Sm3InC [Pm-3m] / PBEsol, quasi-harmonic to first order, at constant pressure / PBEsol specific heat at constant pressure at 300 K 119.5 J/(mol K)
TbTl9 [Cmmm] / PBEsol, quasi-harmonic to first order, at constant pressure, with the electrons' part, if any / PBEsol specific heat at constant pressure at 300 K 265 J/(mol K)
Ni2BaGe2 [Pnma] / PBEsol, quasi-harmonic to first order, at constant pressure, with the electrons' part, if any / PBEsol specific heat at constant pressure at 300 K 120.5 J/(mol K)
Al6Zn2YP8 [P3m1] / PBEsol, quasi-harmonic to first order, at constant pressure, with the electrons' part, if any / PBEsol specific heat at constant pressure at 300 K 366 J/(mol K)
Li2NaAs [Fm-3m] / PBEsol, quasi-harmonic to first order, at constant pressure, with the electrons' part, if any / PBEsol specific heat at constant pressure at 300 K 94.0 J/(mol K)
rock-salt LiF / PBEsol, quasi-harmonic to first order, at constant pressure / PBEsol specific heat at constant pressure at 300 K 43.8 J/(mol K) [measured: heat capacity 41.8 J/(mol K) (300 K)]
Ti4As3 [I-43d] / PBEsol, quasi-harmonic to first order, at constant pressure, with the electrons' part, if any / PBEsol specific heat at constant pressure at 300 K 167.3 J/(mol K)
cubic Laves phase Ni2La / PBEsol, quasi-harmonic to first order, at constant pressure, with the electrons' part, if any / PBEsol specific heat at constant pressure at 300 K 75.0 J/(mol K) [measured: Ni2La (phase not stated): heat capacity 77.06 J/(mol K) (298.15 K)]
Os4BaNaP4 [Cmmm] / PBEsol, quasi-harmonic to first order, at constant pressure / PBEsol specific heat at constant pressure at 300 K 230 J/(mol K)
Be3ThLa2Si3 [P6_3/mcm] / PBEsol, quasi-harmonic to first order, at constant pressure, with the electrons' part, if any / PBEsol specific heat at constant pressure at 300 K 196.2 J/(mol K)
OsThPO [P4/nmm] / PBEsol, quasi-harmonic to first order, at constant pressure / PBEsol specific heat at constant pressure at 300 K 90.4 J/(mol K)
Y2Cu [Pnma] / PBEsol, quasi-harmonic to first order, at constant pressure, with the electrons' part, if any / PBEsol specific heat at constant pressure at 300 K 75.3 J/(mol K)
PbTlHgY [P4_2/mmc] / PBEsol, quasi-harmonic to first order, at constant pressure, with the electrons' part, if any / PBEsol specific heat at constant pressure at 300 K 104.0 J/(mol K)
Na3YB2O6 [P2_12_12_1] / PBEsol, quasi-harmonic to first order, at constant pressure, with the electrons' part, if any / PBEsol specific heat at constant pressure at 300 K 216 J/(mol K)
BeIr2LuB [I4mm] / PBEsol, quasi-harmonic to first order, at constant pressure, with the electrons' part, if any / PBEsol specific heat at constant pressure at 300 K 106.0 J/(mol K)
Ni2Mg5Ge [I4/mcm] / PBEsol, quasi-harmonic to first order, at constant pressure, with the electrons' part, if any / PBEsol specific heat at constant pressure at 300 K 190.4 J/(mol K)